With r²SCAN, we obtain for Ni2H in P-3m1 a Re(ε) at 633 nm of -11 and an imaginary permittivity ε″ at 633 nm of 20.

With r²SCAN, we obtain for Mg3Hf2Zr2 in Cmmm a Re(ε) at 633 nm of -12 and an imaginary permittivity ε″ at 633 nm of 32.